DFT results

rhombohedral BaSrPb6 in R-3m
functional: r2SCAN
V/N: 33.2 Å3/atom

trigonal Nb3Fe5Co3Al in P3m1
functional: r2SCAN
V/N: 13.1 Å3/atom